| Formula | Space group | System | Method | Result |
|---|---|---|---|---|
| CdHgMg$_2$Se$_4$ | I$\bar{4}$2m | evaluated at temperature T = 300 K | r2SCAN+rVV10 | lattice contribution to the thermal conductivity along a within one grain of size 100 nm 1.6 W/m-K; κ$_L$ ∥ b (within one 100 nm grain) 1.6 W/m-K; lattice thermal conductivity along the c axis within a single 100 nm grain 0.73 W/m-K |
| S$_3$Sr$_4$ | R$\bar{3}$m | - | r2SCAN+rVV10 | rigidity modulus 21.1 GPa; tensile modulus 53.7 GPa; ν 0.27; ρ 3.39 g/cm3; bulk modulus 39.6 GPa; elastic anisotropy (universal index) 0.26 |